{"formula": "monoclinic C13H22O2", "sg": "Cc", "xc": "r2SCAN+rVV10", "volume of the unit cell (148 atoms) [Å³]": 1150, "volume per atom [Å³]": 7.770}
{"formula": "CsTlZn2Sb2", "sg": "P-3m1", "xc": "r²SCAN", "unit cell volume (Z = 1) [Å³]": 197.5}
{"formula": "orthorhombic La1 Sb4 Y3", "sg": "Cmmm", "xc": "r2SCAN+rVV10", "volume of the conventional unit cell [Å³]": 493.8, "number of formula units Z": 2, "volume per atom [Å³]": 30.86}
{"formula": "cubic Nb3 Rh1", "sg": "Fm-3m", "xc": "mBEEF", "unit cell volume (Z = 4) [Å³]": 261.9}
{"formula": "monoclinic Cu1 Ga3 Hf2", "sg": "Cm", "xc": "r²SCAN", "unit cell volume (12 atoms) [Å³]": 196.3}
{"formula": "tetragonal Cu1 O2 Sn1", "sg": "P4mm", "xc": "PBE+D3(BJ)", "volume of the conventional unit cell [Å³]": 61.32, "number of atoms in the cell": 4}
{"formula": "orthorhombic Cl5 K2 Li1 Mn1", "sg": "Cmc21", "xc": "r2SCAN+U+rVV10", "volume of the unit cell [Å³]": 882.0, "number of atoms in the cell": 36}
{"formula": "cubic Cl6 Ga1 Y1", "sg": "Fm-3m", "xc": "AM05", "unit cell volume [Å³]": 995.4, "number of atoms in the cell": 32}
{"formula": "orthorhombic Ba1 Cu1 Sc1 Te3", "sg": "Cmcm", "xc": "r2SCAN+rVV10", "unit-cell volume [Å³]": 695.5, "number of formula units Z": 4}
{"formula": "PbHgSSe", "sg": "P3m1", "xc": "GGA-PBE", "cell volume (Z = 1) [Å³]": 129.5}
{"formula": "cubic Ir2 Li1", "sg": "Fd-3m", "xc": "rMS-RPBEl", "unit cell volume (24 atoms) [Å³]": 378.5, "volume per atom [Å³]": 15.77}
{"formula": "B2 ScAg", "xc": "BEEF-vdW", "cell volume [Å³]": 41.40, "number of atoms in the cell": 2}
{"formula": "monoclinic Ir2 Mo1", "sg": "C2/c", "xc": "r²SCAN", "unit cell volume (Z = 16) [Å³]": 695.5}
{"formula": "monoclinic As1 H7 Si7", "sg": "Pm", "xc": "r2SCAN+rVV10", "unit cell volume (15 atoms) [Å³]": 251.8}
{"formula": "orthorhombic Ag1 Sr8 Zn1", "sg": "Cmmm", "xc": "WC", "unit cell volume (20 atoms) [Å³]": 778.7}
{"formula": "orthorhombic Cs1 Cu1 Se1", "sg": "Cmcm", "xc": "GGA-PBEsol", "unit cell volume (Z = 4) [Å³]": 422.9}
{"formula": "CaTlScN2", "sg": "R3m", "xc": "GGA-PBE", "unit cell volume (hexagonal axes) [Å³]": 246.9, "number of formula units Z": 3, "volume per atom [Å³]": 16.46}
{"formula": "triclinic Ag2 Ge1 Hg1 S2 Se2", "sg": "P1", "xc": "r²SCAN", "unit cell volume [Å³]": 196.7, "number of atoms in the cell": 8}
{"formula": "orthorhombic As1 Cl1 O2 Pb1", "sg": "P212121", "xc": "r²SCAN", "cell volume V [Å³]": 801.2, "number of formula units Z": 8}
{"formula": "Be3ZnPo4", "sg": "R3m", "xc": "r²SCAN", "conventional cell volume (hexagonal axes, Z = 3) [Å³]": 644.6}
{"formula": "HfVAl2Sb2", "sg": "F222", "xc": "GGA-PBEsol", "conventional cell volume (24 atoms) [Å³]": 442.0}
{"formula": "cubic In1 Sn1", "sg": "Pm-3m", "xc": "MACE-MPA-0 (machine-learned potential)", "unit cell volume (2 atoms) [Å³]": 54.70}
{"formula": "Fe6AlPN2", "sg": "I-42m", "xc": "GGA-PBEsol", "cell volume V [Å³]": 195.4, "number of atoms in the cell": 20}
{"formula": "hexagonal Mo2 Re1 Te8 Ti1", "sg": "P-6m2", "xc": "rev-vdW-DF2", "unit cell volume (Z = 1) [Å³]": 313.4}
{"formula": "Mg2Hg4Si3Te11", "sg": "P1", "xc": "r²SCAN", "cell volume V (20 atoms) [Å³]": 684.2}
{"formula": "monoclinic As1 Co2 Ge1", "sg": "P21/c", "xc": "r²SCAN", "volume of the conventional unit cell (Z = 4) [Å³]": 206.7}
{"formula": "orthorhombic Mg1 O2 Zn1", "sg": "Pmc21", "xc": "PET-OMat-S+D3(BJ) (machine-learned potential)", "unit-cell volume (8 atoms) [Å³]": 96.08, "volume per atom [Å³]": 12.01}
{"formula": "cubic Pd3 Zn1", "sg": "Pm-3m", "xc": "HSE", "volume of the conventional unit cell (Z = 1) [Å³]": 58.65}
{"formula": "tetragonal Hg2 Mg1 S4 Zn1", "sg": "I-42m", "xc": "PET-OMat-S (machine-learned potential)", "unit cell volume [Å³]": 386.0, "number of formula units Z": 2}
{"formula": "rhombohedral As2 Ga7 P3 Sb2", "sg": "R3m", "xc": "r²SCAN", "volume of the conventional unit cell (hexagonal axes) [Å³]": 978.9, "number of formula units Z": 3}
{"formula": "tetragonal Pt1 Ru4 V5", "sg": "P4/mmm", "xc": "r²SCAN", "unit cell volume (Z = 1) [Å³]": 138.2}
{"formula": "tetragonal Ag1 Ba1 Ga3", "sg": "I4mm", "xc": "optB88-vdW", "unit cell volume (10 atoms) [Å³]": 240.1}